Computed values

r2SCAN predicts that Li2Ca2Si5O13 (P-1) has a r2SCAN-BTE κl ∥ a at 300 K of 2.47 W/m-K, a lattice contribution to the thermal conductivity along b at 300 K (Boltzmann transport, r2SCAN meta-GGA) of 1.69 W/m-K, a r2SCAN BTE lattice thermal conductivity along c at 300 K of 2.30 W/m-K, a phonon mean free path at 50% cumulative lattice thermal conductivity at 300 K (BTE, r2SCAN) of 12.1 nm, a directionally averaged lattice thermal conductivity κl at 300 K for a monoisotopic composition (Peierls–Boltzmann equation, r2SCAN) of 2.13 W/m-K and a four-phonon scattering rate of heat-carrying phonons normalized to their total rate at 300 K (Boltzmann equation, r2SCAN functional) of 19.0 %.
r2SCAN predicts that trigonal MgBe2As2 (No. 164) has a r2SCAN-BTE κl ∥ a at 300 K of 13.44 W/m-K, a lattice contribution to the thermal conductivity along b at 300 K (Boltzmann transport, r2SCAN meta-GGA) of 13.44 W/m-K, a r2SCAN BTE lattice thermal conductivity along c at 300 K of 8.27 W/m-K, a phonon mean free path at 50% cumulative lattice thermal conductivity at 300 K (BTE, r2SCAN) of 23.4 nm, a directionally averaged lattice thermal conductivity κl at 300 K for a monoisotopic composition (Peierls–Boltzmann equation, r2SCAN) of 11.84 W/m-K and a four-phonon scattering rate of heat-carrying phonons normalized to their total rate at 300 K (Boltzmann equation, r2SCAN functional) of 13.9 %.
r2SCAN predicts that trigonal Ga2Al4O9 (No. 165) has a r2SCAN-BTE κl ∥ a at 300 K of 14.58 W/m-K, a lattice contribution to the thermal conductivity along b at 300 K (Boltzmann transport, r2SCAN meta-GGA) of 14.58 W/m-K, a r2SCAN BTE lattice thermal conductivity along c at 300 K of 17.52 W/m-K, a phonon mean free path at 50% cumulative lattice thermal conductivity at 300 K (BTE, r2SCAN) of 81.3 nm, a directionally averaged lattice thermal conductivity κl at 300 K for a monoisotopic composition (Peierls–Boltzmann equation, r2SCAN) of 15.76 W/m-K and a four-phonon scattering rate of heat-carrying phonons normalized to their total rate at 300 K (Boltzmann equation, r2SCAN functional) of 3.3 %.
r2SCAN+rVV10 predicts that MgHg2S3 (Imm2) has a r2SCAN-BTE κl ∥ a at 300 K of 1.61 W/m-K, a lattice contribution to the thermal conductivity along b at 300 K (Boltzmann transport, r2SCAN meta-GGA) of 0.48 W/m-K, a r2SCAN BTE lattice thermal conductivity along c at 300 K of 0.66 W/m-K, a phonon mean free path at 50% cumulative lattice thermal conductivity at 300 K (BTE, r2SCAN) of 7.0 nm, a directionally averaged lattice thermal conductivity κl at 300 K for a monoisotopic composition (Peierls–Boltzmann equation, r2SCAN) of 0.92 W/m-K and a four-phonon scattering rate of heat-carrying phonons normalized to their total rate at 300 K (Boltzmann equation, r2SCAN functional) of 33.6 %.
r2SCAN+rVV10 predicts that ZrTiS6 (Pm) has a r2SCAN-BTE κl ∥ a at 300 K of 6.49 W/m-K, a lattice contribution to the thermal conductivity along b at 300 K (Boltzmann transport, r2SCAN meta-GGA) of 11.20 W/m-K, a r2SCAN BTE lattice thermal conductivity along c at 300 K of 1.49 W/m-K, a phonon mean free path at 50% cumulative lattice thermal conductivity at 300 K (BTE, r2SCAN) of 27.5 nm, a directionally averaged lattice thermal conductivity κl at 300 K for a monoisotopic composition (Peierls–Boltzmann equation, r2SCAN) of 6.43 W/m-K and a four-phonon scattering rate of heat-carrying phonons normalized to their total rate at 300 K (Boltzmann equation, r2SCAN functional) of 17.2 %.
r2SCAN predicts that rhombohedral Ba2Hf7O16 (No. 148) has a r2SCAN-BTE κl ∥ a at 300 K of 3.93 W/m-K, a lattice contribution to the thermal conductivity along b at 300 K (Boltzmann transport, r2SCAN meta-GGA) of 3.93 W/m-K, a r2SCAN BTE lattice thermal conductivity along c at 300 K of 6.15 W/m-K, a phonon mean free path at 50% cumulative lattice thermal conductivity at 300 K (BTE, r2SCAN) of 30.5 nm, a directionally averaged lattice thermal conductivity κl at 300 K for a monoisotopic composition (Peierls–Boltzmann equation, r2SCAN) of 4.68 W/m-K and a four-phonon scattering rate of heat-carrying phonons normalized to their total rate at 300 K (Boltzmann equation, r2SCAN functional) of 7.5 %.
r2SCAN gives triclinic MnH6C2P2O6 (No. 2) (remark: without scattering by spins) a r2SCAN-BTE κl ∥ a at 300 K of 2.02 W/m-K, a lattice contribution to the thermal conductivity along b at 300 K (Boltzmann transport, r2SCAN meta-GGA) of 2.28 W/m-K, a r2SCAN BTE lattice thermal conductivity along c at 300 K of 1.67 W/m-K, a directionally averaged lattice thermal conductivity κl at 300 K for a monoisotopic composition (Peierls–Boltzmann equation, r2SCAN) of 2.06 W/m-K and a lattice contribution to the thermal conductivity at 300 K, maximized over direction (Boltzmann equation, r2SCAN functional) of 2.65 W/m-K.
r2SCAN+rVV10 predicts that tetragonal BeCdPb2As4 (No. 121) (remark: without scattering by electrons; metallic, and in good metals electrons carry most of the heat; the lattice part leaves out scattering by electrons, so may be too high) has a r2SCAN-BTE κl ∥ a at 300 K of 10.07 W/m-K, a lattice contribution to the thermal conductivity along b at 300 K (Boltzmann transport, r2SCAN meta-GGA) of 10.07 W/m-K, a r2SCAN BTE lattice thermal conductivity along c at 300 K of 8.79 W/m-K, a directionally averaged lattice thermal conductivity κl at 300 K for a monoisotopic composition (Peierls–Boltzmann equation, r2SCAN) of 9.73 W/m-K and a lattice contribution to the thermal conductivity at 300 K, maximized over direction (Boltzmann equation, r2SCAN functional) of 10.07 W/m-K.